Formula  Symmetry  Method  Density of states at the Fermi energy [per eV per atom]
CaLaSeS  No. 160  r2SCAN+rVV10  0.41
Ca2AgOsO6  No. 146  r²SCAN  0.40
ZrPt4Zn3  No. 51  r²SCAN  0.22
Ti4Mo3Cu  No. 47  r²SCAN  0.99
RbBeTiTe3  P21/m  r2SCAN+rVV10  0.10
Mg7Ag12Ga  R3m  r²SCAN  0.26
VFe4Pd  F-43m  r²SCAN  0.53
Nb4C2AsS  No. 187  r²SCAN  0.37
Ta2Fe  I4/mmm  r²SCAN  0.39
Sc2AgZn2  No. 127  r²SCAN  0.78
Sr2CuZnGa2  No. 72  r²SCAN  0.52
CaAg  No. 221  r²SCAN  0.78
Rb2TlCdBr6  No. 14  r2SCAN+rVV10  0.26
AgOs2F12  P-1  r2SCAN+rVV10  0.29
La2ScNiIr2Sn3  No. 38  r²SCAN  0.46
Ca2InBi5  No. 65  r2SCAN+rVV10  0.56